Simulation summary

K₉Te₃H₂F (P3̄m1, No. 164) was studied in DFT (PBEsol), where its cell volume V (Z = 1) equals 436.6 Å³.
Within MACE-MPA-0 (machine-learned potential), Sc₈TeSe₃ (I4mm, No. 107) is found to have a cell volume V of 547.8 Å³, a number of formula units Z of 2 and a volume per atom of 22.83 Å³.
Within r2SCAN meta-GGA, SnGe₄Si₅ (I4̄, No. 82) is found to have a cell volume V of 445.8 Å³ and a number of formula units Z of 2.
Within LAK, HfAs (R3m, No. 160) is found to have a cell volume V (hexagonal axes) of 242.5 Å³ and a number of atoms in the cell of 12.
Within DFT-LDA, SrPdH₄ (Immm, No. 71) is found to have a cell volume V (Z = 2) of 136.7 Å³.
Zr₂AuZn (Pmmm, No. 47) was studied in DFT (PBEsol), where its cell volume V (4 atoms) equals 73.47 Å³.
CaPbMo₂O₈ (I4̄, No. 82) was studied in r2SCAN+rVV10, where its cell volume V (24 atoms) equals 330.0 Å³ and its volume per atom equals 13.75 Å³.
Within r2SCAN meta-GGA, CaPdSi (P2₁3, No. 198) is found to have a cell volume V of 256.2 Å³ and a number of formula units Z of 4.
ScZrMnNi₃ (R3m, No. 160) was studied in r2SCAN meta-GGA, where its cell volume V (hexagonal axes, 18 atoms) equals 256.5 Å³ and its volume per atom equals 14.25 Å³.
Hf₂Sn₄Ta₂O₁₃ (P1, No. 1) was studied in r2SCAN meta-GGA, where its cell volume V equals 308.1 Å³, its number of atoms in the cell equals 21 and its volume per atom equals 14.67 Å³.
Na₂InYIBr₅ (P1, No. 1) was studied in DFT (PBEsol), where its cell volume V equals 336.2 Å³ and its number of formula units Z equals 1.
ScAl₂B₆ (P6/mmm, No. 191) was studied in r2SCAN meta-GGA, where its cell volume V (Z = 1) equals 80.55 Å³ and its volume per atom equals 8.950 Å³.
AlNO₄ (I4̄, No. 82) was studied in MACE-MPA-0 (machine-learned potential), where its cell volume V equals 136.1 Å³, its number of formula units Z equals 2 and its volume per atom equals 11.34 Å³.
Within r2SCAN+rVV10, BaSnI (P3̄m1, No. 164) is found to have a cell volume V of 253.6 Å³, a number of formula units Z of 2 and a volume per atom of 42.27 Å³.
Within DFT (PBE), Pb₃GeO₅ (P2₁, No. 4) is found to have a cell volume V (Z = 2) of 331.4 Å³.
NaVTe₃ (C222₁, No. 20) was studied in DFT (PBEsol), where its cell volume V (Z = 4) equals 553.3 Å³ and its volume per atom equals 27.67 Å³.
MnRu₂Bi (Immm, No. 71) was studied in DFT (PBEsol), where its cell volume V (8 atoms) equals 124.1 Å³.
Within r2SCAN+U, GdMoO₄F (P2₁/c, No. 14) is found to have a cell volume V of 405.2 Å³, a number of atoms in the cell of 28 and a volume per atom of 14.47 Å³.
Within r2SCAN+U, α-NaFeO₂ (R3̄m, No. 166) is found to have a cell volume V (hexagonal axes, 12 atoms) of 127.4 Å³ and a volume per atom of 10.62 Å³.
Within r2SCAN+rVV10, InSn (Pm-3m) is found to have a cell volume V of 52.92 Å³, a number of formula units Z of 1 and a volume per atom of 26.46 Å³.
Os₂VGe (Fm3̄m, No. 225) was studied in r2SCAN+rVV10, where its cell volume V equals 217.1 Å³, its number of atoms in the cell equals 16 and its volume per atom equals 13.57 Å³.
Within r2SCAN+rVV10, CsCl3 (R-3m) is found to have a cell volume V (hexagonal axes, 12 atoms) of 367.7 Å³.
Within HSE06 hybrid DFT, Sr₂MgAlIn₂ (P1, No. 1) is found to have a cell volume V (6 atoms) of 174.3 Å³ and a volume per atom of 29.05 Å³.
Within r2SCAN meta-GGA, Nb₂Te (C2/m, No. 12) is found to have a cell volume V (Z = 8) of 502.6 Å³ and a volume per atom of 20.94 Å³.